First-principles data

Crystal & Space group & Functional & Result \\
\hline
Li4ICl3 & Pm-3n & a learned potential, quasi-harmonic to first order, at constant pressure, without any electrons' part, on a structure that the potential relaxed and DFT didn't & Cp at 300 K (MLIP) 193.6 J/(mol K) \\
Fe3BO6 & Pnma, no. 62 & r2SCAN+U & CV,m at 50 K 13 J/(mol K); CV,m at 100 K 55 J/(mol K); CV,m at 200 K 127 J/(mol K); CV,m at 298 K 171 J/(mol K); CV,m at 600 K 223 J/(mol K); CV,m at 1000 K 239 J/(mol K) \\
LaCuP2 & Fmm2, no. 42 & r²SCAN & energy above the convex hull 11 meV/atom; atomization energy per atom 4.67 eV/atom; total density of states (TDOS) at EF 0.20 per eV per atom; unrenormalised electronic heat capacity coefficient 1.92 mJ/(mol K²); crystallographic density Dx 5.73 g/cm³ \\
BaCa3Pd & Pm-3m, no. 221 & PET-OMAD-S (machine-learned potential) & frequency of the lowest Γ-point optical mode (negative values denote imaginary frequencies) 44.07 cm^-1; mean linear expansion coefficient α at 300 K 15.15 ppm/K; Grüneisen parameter at 300 K 1.066; constant-pressure heat capacity (Cp) at 300 K 123.15 J/(mol K); absolute entropy at 298.15 K 226.95 J/(mol K) \\
Ni2Au2Zn3 & C2/m, no. 12 & r²SCAN & energy above the convex hull 68 meV/atom; atomization energy per atom 3.09 eV/atom; total density of states (TDOS) at EF 0.45 per eV per atom; unrenormalised electronic heat capacity coefficient 7.35 mJ/(mol K²); crystallographic density Dx 12.21 g/cm³; formation enthalpy with spin-orbit coupling -0.165 eV/atom \\
SrCaAuAs & F-43m, no. 216 & PET-OMAD-S (machine-learned potential) & frequency of the lowest Γ-point optical mode (negative values denote imaginary frequencies) 65.82 cm^-1; mean linear expansion coefficient α at 300 K 19.84 ppm/K; Grüneisen parameter at 300 K 1.797; constant-pressure heat capacity (Cp) at 300 K 100.44 J/(mol K); absolute entropy at 298.15 K 182.24 J/(mol K) \\
Mg3PtO2(BO3)2 & C2/m & r²SCAN & phonon entropy Sph(50 K) 6 J/(mol K); phonon entropy Sph(100 K) 29 J/(mol K); phonon entropy Sph(200 K) 108 J/(mol K); phonon entropy Sph(298 K) 185 J/(mol K); phonon entropy Sph(600 K) 371 J/(mol K); phonon entropy Sph(1000 K) 533 J/(mol K) \\
SrCa5 & Amm2, no. 38 & r²SCAN & energy above the convex hull 0.0 meV/atom; atomization energy per atom 2.04 eV/atom; total density of states (TDOS) at EF 0.46 per eV per atom; unrenormalised electronic heat capacity coefficient 6.42 mJ/(mol K²); crystallographic density Dx 1.76 g/cm³ \\